Calculated properties

r2SCAN run on HfZr2Ni3PdAs4 in Pm finished: enthalpy of formation = -0.84 eV atom⁻¹
HSE06 run on Rb2K4Zn2O5 in P4_2/mnm finished: computed smallest valence-to-conduction band separation at the same k-point = 2.94 eV
r2SCAN run on La2Pd2Ag3 in C2/m finished: C_abs/V of a small sphere in water (400–700 nm) = 20 μm²/μm³, C_abs/V of a small sphere in water (700–1350 nm) = 6.6 μm²/μm³
r2SCAN run on CaMg3Zn in P2_1/m, (210) surface plane finished: workfunction = 3.54 eV
r2SCAN run on CrNi7As2Te2 in I4/mmm finished: saturation magnetic polarisation J_s = 0.18 T, electron spin polarisation at ε_F = 69 %
r2SCAN run on Ti5AlPb2 in I4/mcm finished: EFG V_zz (Al) = 0.70 ×10²¹ V/m², electric field gradient asymmetry η at the aluminum nucleus = 0.00, absolute value of the nuclear quadrupole coupling constant of aluminum = 2.48 MHz, highest zero-field quadrupole resonance frequency of the Al nuclei = 0.745 MHz, EFG V_zz (Pb) = 20.7 ×10²¹ V/m², electric field gradient asymmetry η at the lead nucleus = 0.79
r2SCAN+rVV10 run on tetragonal Zr2Si (101) covered by hexagonal Ta3AlC2 (0001) finished: W_sep = 4.03 J/m2, shortest nearest-neighbour distance across the interface = 2.63 Å, contact potential = 1.72 eV
r2SCAN run on NbRuPtGa in I-4m2 finished: ⟨V_Bader⟩(Nb) = 12.4 Å^3, ⟨V_Bader⟩(Ru) = 16.7 Å^3, ⟨V_Bader⟩(Pt) = 19.0 Å^3, ⟨V_Bader⟩(Ga) = 12.3 Å^3
r2SCAN run on Ba4Cd3Tl in I4/mmm finished: ε′(633 nm) = -7.1, ε_2 at 633 nm = 14
r2SCAN run on CaTiPb2O6 in P4mm finished: volumetric mass density = 7.047 g/cc, mean nearest-neighbour distance = 2.071 Å, cell parameter a = 3.905 Å, lattice parameter c = 9.245 Å, average Ca-site bond length (12 nearest neighbors) = 2.886 Å
r2SCAN run on Mn3SnC in Pm-3m finished: unscreened Drude plasma energy = 2.54 eV, lowest plasmon frequency = 15.99 eV, α_s (opaque sample) = 46 %, VLT (10 nm film) = 26 %, ⟨ε_2^inter⟩ (800–2500 nm) = 37
r2SCAN+rVV10 run on MgInGaTe4 in I-4, T = 300 K finished: a-axis phonon thermal conductivity κ_ph = 3.3 W m-1 K-1, lattice thermal conductivity κ_l in the b direction = 3.3 W m-1 K-1, κ_ph ∥ c = 3.5 W m-1 K-1
PET-MAD-S 1.6+D3(BJ) (machine-learned potential) run on YHBrI in P-3m1 finished: enthalpy of formation = -1.75 eV atom⁻¹
r2SCAN run on LiCuZn6 in Pmm2 finished: Drude plasma frequency = 7.81 eV, v_F,rms = 12.1 ×10⁵ m/s, λ × ρ_0 = 10.1 ×10⁻¹⁶ Ω m², plasma frequency along the direction where it is lowest = 7.59 eV, ω_p,max = 8.22 eV, product of resistivity and electron mean free path along the most favourable axis = 9.31 ×10⁻¹⁶ Ω m²
r2SCAN run on Bi2InO4F in C2/m (remark: without LO-TO splitting) finished: top zone-centre optical mode = 516 cm-1
r2SCAN+U run on BaCrV2O8 in P-3m1 finished: asymptotic Curie temperature = -22 K
r2SCAN with HSE06 band edges run on Na2LuMoO4(PO4) in Ibca, Mg_{Na} defect (remark: further charges may be stable) finished: zero-phonon line energy E_ZPL for capture of a hole by the defect with charge 0 = 3.47 eV, d_FC (hole capture, initial charge state 0) = 1.57 eV, mean phonon energy ħω for hole capture at q = 0 = 62 meV, crossing-point barrier for nonradiative multiphonon hole capture by the center in charge state 0 = 0.57 eV, photoluminescence peak energy for radiative recombination of a valence-band hole with the defect in charge state 0 = 1.89 eV, PL FWHM (300 K, hole capture, initial charge 0) = 0.81 eV
r2SCAN run on SrRu2O6 in P-31m finished: mean-field ordering temperature = 820 K, asymptotic Curie temperature = -894 K, magnon band width = 170 meV, minimum spin-wave velocity = 7.2 km s⁻¹
r2SCAN run on ZnCd2Al2Se6 in P1 finished: ε_s = 8.9
rigid-ion Morse (force field) run on NiAs-type BaO, uniaxial [1-100] strain of -2.4% finished: wavenumber of the lowest-lying optical phonon at the Brillouin zone centre (negative if imaginary) = 84.48 cm-1
r2SCAN run on Sc2FeNiGa4 in Amm2 finished: site-projected magnetic moment of Fe = 2.33 Bohr magnetons
PBEsol run on Nb3Co4Cu in I4/mmm finished: V/N = 12.8 Å3/atom
r2SCAN+rVV10 run on a-Ge–Te–Se (15 at.% Ge, 50 at.% Te and 35 at.% Se) (remark: a learned potential made the glass; this method failed its lab check; its conductivities tend to be low) finished: Allen–Feldman thermal conductivity κ_AF at T = 600 K = 0.121 W m-1 K-1
r2SCAN run on HfTaN in P3m1 finished: absolute value of the nuclear quadrupole coupling constant of tantalum = 752 MHz, highest zero-field quadrupole resonance frequency of the Ta nuclei = 161 MHz, EFG V_zz (N) = -0.43 ×10²¹ V/m², electric field gradient asymmetry η at the nitrogen nucleus = 0.00, absolute value of the nuclear quadrupole coupling constant of nitrogen = 0.214 MHz, highest zero-field quadrupole resonance frequency of the N nuclei = 0.161 MHz
r2SCAN run on Hf2FeZn in P4/mmm finished: ε′(633 nm) = 5.9, ε_2 at 633 nm = 20
r2SCAN+rVV10 run on rhombohedral Bi2Te3 (0001) covered by trigonal Sb2Te (0001) (remark: this method failed a lab check: work of separation) finished: W_sep = 0.41 J/m2
r2SCAN run on Cu3TaSeS2Te in Cm finished: average distance from S to its 4 nearest neighbors = 2.335 Å, average distance from Se to its 4 nearest neighbors = 2.465 Å
r2SCAN run on La2Ag3In4Ga in P-4m2 finished: Drude plasma frequency = 4.39 eV, v_F,rms = 6.60 ×10⁵ m/s, λ × ρ_0 = 18.0 ×10⁻¹⁶ Ω m², plasma frequency along the direction where it is lowest = 3.39 eV, ω_p,max = 4.82 eV, product of resistivity and electron mean free path along the most favourable axis = 15.0 ×10⁻¹⁶ Ω m²
HSE06 run on Be2C in Fm-3m, (110) surface plane, top layer half a layer of Be2C, then Be2C, from the bulk band edges finished: conduction band minimum below the vacuum level = 2.79 eV
HSE06 run on AgZn(SeO4)2 in C2/m finished: computed smallest valence-to-conduction band separation at the same k-point = 1.96 eV, computed band gap with SOC = 1.82 eV
r2SCAN+U run on FeCrV4O12 in C2 finished: EFG V_zz (Fe) = -5.97 ×10²¹ V/m², electric field gradient asymmetry η at the iron nucleus = 0.75, EFG V_zz (Cr) = 2.38 ×10²¹ V/m², electric field gradient asymmetry η at the chromium nucleus = 0.01, absolute value of the nuclear quadrupole coupling constant of chromium = 8.64 MHz, highest zero-field quadrupole resonance frequency of the Cr nuclei = 4.32 MHz
BEEF-vdW run on Cs3RbK2Bi2 in P3m1, neutral F_{i} defect, 32-atom supercell finished: mean density of states in a window of roughly ±0.4 eV centred on E_F = 1.069 states/eV per atom